Calculated properties

SrZnPF [P4/nmm, No. 129], F monovacancy (VF) | r²SCAN with HSE06 band edges | transition level ε(+/0) measured from the VBM 1.70 eV | transition level ε(+/0) measured down from the CBM 0.02 eV
GaAl<sub>3</sub>N<sub>4</sub> [Cm, No. 8], N-on-Ga antisite (NGa) | DD-RSH-CAM | transition level ε(-/2-) measured from the VBM 4.31 eV | transition level ε(-/2-) measured down from the CBM 1.34 eV | transition level ε(2-/3-) measured from the VBM 4.38 eV | transition level ε(2-/3-) measured down from the CBM 1.27 eV
rutile SnO2 [P42/mnm], Zn on Sn's site next to a vacancy of O | HSE06 hybrid DFT | transition level ε(+/0) measured from the VBM 0.68 eV | transition level ε(+/0) measured down from the CBM 2.16 eV
bixbyite In<sub>2</sub>O<sub>3</sub> [Ia-3, No. 206], F substituting for O adjacent to an In monovacancy (FO–VIn) | r2SCAN meta-GGA (remark: the host may rearrange around F_O–v_In(+1)) | transition level ε(+/2-) measured from the VBM 1.02 eV
double perovskite Sr<sub>2</sub>DyNbO<sub>6</sub>, W substituting for Nb (WNb) | HSE06 hybrid DFT (remark: 4f levels left out) | transition level ε(+/0) measured from the VBM 3.91 eV | transition level ε(+/0) measured down from the CBM 0.97 eV | transition level ε(0/-) measured from the VBM 4.50 eV | transition level ε(0/-) measured down from the CBM 0.37 eV
scheelite-type SrCrO<sub>4</sub>, Cl substituting for O (ClO) | r²SCAN with HSE06 band edges (remark: further charges may be stable) | transition level ε(+/0) measured from the VBM 2.15 eV | transition level ε(+/0) measured down from the CBM 1.70 eV
Zn<sub>3</sub>Te<sub>2</sub>Se [Cc, No. 9], F substituting for Te (FTe), Wyckoff position 4a (0.38, 0.08, 0.14) | HSE06 hybrid DFT | transition level ε(+/-) measured from the VBM 1.51 eV | transition level ε(+/-) measured down from the CBM 0.71 eV
InAlO<sub>3</sub> [P6<sub>3</sub>/mmc, No. 194], Al self-interstitial (Al<sub>i</sub>) | r²SCAN with HSE06 band edges (remark: further charges may be stable) | transition level ε(3+/2+) measured from the VBM 2.67 eV | transition level ε(3+/2+) measured down from the CBM 1.39 eV | transition level ε(2+/+) measured from the VBM 3.04 eV | transition level ε(2+/+) measured down from the CBM 1.01 eV | transition level ε(+/0) measured from the VBM 4.01 eV | transition level ε(+/0) measured down from the CBM 0.04 eV
Ca<sub>3</sub>VN<sub>3</sub> [Cmcm, No. 63], S substituting for N (S<sub>N</sub>), 8g (0.19, 0.62, 0.25) | r²SCAN with HSE06 band edges | transition level ε(+/0) measured from the VBM 1.00 eV | transition level ε(+/0) measured down from the CBM 0.88 eV
BaLa<sub>2</sub>ZnO<sub>5</sub> [I4/mcm, No. 140], Zr substituting for La (ZrLa) | r²SCAN with HSE06 band edges (remark: further charges may be stable) | transition level ε(+/0) measured from the VBM 3.95 eV | transition level ε(+/0) measured down from the CBM 0.71 eV
BaWO4 [P21/c], Nb on W's site, site 4e at 0.01 0.16 0.42 | HSE06 hybrid DFT | transition level ε(2+/+) measured from the VBM 1.01 eV | transition level ε(2+/+) measured down from the CBM 4.13 eV | transition level ε(+/-) measured from the VBM 1.38 eV | transition level ε(+/-) measured down from the CBM 3.75 eV
YMgAlSe<sub>4</sub> [Imma, No. 74], Al monovacancy (VAl) | r²SCAN+rVV10 with HSE06 band edges (remark: further charges may be stable) | transition level ε(3+/2+) measured from the VBM 0.07 eV | transition level ε(3+/2+) measured down from the CBM 1.33 eV | transition level ε(2+/+) measured from the VBM 0.34 eV | transition level ε(2+/+) measured down from the CBM 1.06 eV
AgCd<sub>2</sub>AlTe<sub>4</sub> [I-42m, No. 121], Sr substituting for Ag (SrAg) | HSE06 hybrid DFT | transition level ε(+/0) measured from the VBM 1.81 eV | transition level ε(+/0) measured down from the CBM 0.02 eV
hexagonal La<sub>2</sub>O<sub>3</sub>, N substituting for O adjacent to Sr substituting for La (NO–SrLa) | r2SCAN meta-GGA (remark: the host may rearrange around N_O–Sr_La(+1)) | transition level ε(+/-) measured from the VBM 1.32 eV
CuCdAlTe<sub>3</sub> [Cm, No. 8], Cu monovacancy (VCu) | HSE06 hybrid DFT | transition level ε(0/-) measured from the VBM 0.04 eV | transition level ε(0/-) measured down from the CBM 1.47 eV
MgZrN<sub>2</sub> [I4<sub>1</sub>/amd, No. 141], N monovacancy (VN) | r²SCAN with HSE06 band edges (remark: further charges may be stable) | transition level ε(3+/2+) measured from the VBM 0.78 eV | transition level ε(3+/2+) measured down from the CBM 0.82 eV | transition level ε(2+/+) measured from the VBM 1.52 eV | transition level ε(2+/+) measured down from the CBM 0.07 eV | transition level ε(+/0) measured from the VBM 1.59 eV | transition level ε(+/0) measured down from the CBM 0.00 eV